Computed values

| formula | space group | case | functional | remark | theoretical band gap [eV] |
|---|---|---|---|---|---|
| Cl2 Cs1 O6 Rb1 | C2/c | - | HSE06 | - | 7.26 |
| Mg1 Ni1 O2 | Pmmm | - | HSE06 | - | 4.74 |
| Ag1 Se2 Sr1 Te1 Y1 | Cmcm | - | HSE06 | - | 1.75 |
| Bi7 Lu1 O48 V8 Zn16 | P1 | - | HSEsol | - | 4.16 |
| Ba1 Mn2 N3 | Cmcm | - | HSE06 | - | 0.00 |
| Hf1 Os1 Se6 W1 | P1 | - | HSE06+D3 | - | 1.01 |
| Bi1 Na2 S4 Sm1 | P2/m | - | HSE06 | 4f levels left out | 2.67 |
| Pb2NiF6 | P-3 | on the lattice of Sn2NiF6 | r²SCAN+rVV10 | - | 3.06 |
| Br1 Ni1 O3 Sr2 | P4/nmm | - | HSE06 | - | 0.00 |
| Cu1 Ge2 Sr1 Zn1 | - | (100)-oriented film, ~9 Å thick, indexed on the ordered crystal's axes, outermost Zn replaced by Ag | HSE06 | - | 0.00 |
| (11-20)-oriented As2 Ba1 Ca1 surface | P-6m2 | film thickness 7.1 Å | TASK | - | 0.00 |
| O3 Ti2 | - | (11-20)-oriented film, roughly 8 angstroms thick | HSEsol | doubtful | 0.39 |
| Sc2SiAl | Pmma | on the lattice of Sc2GaAl | HSE06 | - | 0.00 |
| Dy2Te5O13 | P-1 | - | HSE06 | 4f levels left out | 4.18 |
| H1 Na1 S1 | C2 | - | EV93 | - | 3.79 |
| Cu2 Hf2 Ni3 | C2/m | - | r²SCAN | - | 0.00 |